First-principles data

When Sr5PdP (#11) is calculated with r2SCAN+rVV10, the ratio of bulk modulus to shear modulus is 1.71, the longitudinal elastic wave velocity (vl) is 3.00 km/s, the transverse sound velocity is 1.72 km/s, the average acoustic velocity is 1.91 km/s, the Debye temperature (ΘD) is 167 K and the κL,min is 0.31 W/(m K).

When Mg4In3Sn2 (#2) is calculated with r²SCAN (remark: metallic, and in good metals electrons carry most of the heat), the ratio of bulk modulus to shear modulus is 3.29, the longitudinal elastic wave velocity (vl) is 3.53 km/s, the transverse sound velocity is 1.64 km/s, the average acoustic velocity is 1.85 km/s, the Debye temperature (ΘD) is 192 K and the κL,min is 0.46 W/(m K).

When MgHf2Zn6 (P6/mmm) is calculated with r²SCAN (remark: metallic, and in good metals electrons carry most of the heat), the ratio of bulk modulus to shear modulus is 1.55, the longitudinal elastic wave velocity (vl) is 4.68 km/s, the transverse sound velocity is 2.76 km/s, the average acoustic velocity is 3.05 km/s, the Debye temperature (ΘD) is 357 K and the κL,min is 0.87 W/(m K).

When AuGe2SiP4 (Fmm2) is calculated with r²SCAN (remark: metallic, and in good metals electrons carry most of the heat), the ratio of bulk modulus to shear modulus is 2.03, the longitudinal elastic wave velocity (vl) is 5.07 km/s, the transverse sound velocity is 2.77 km/s, the average acoustic velocity is 3.08 km/s, the Debye temperature (ΘD) is 338 K and the κL,min is 0.80 W/(m K).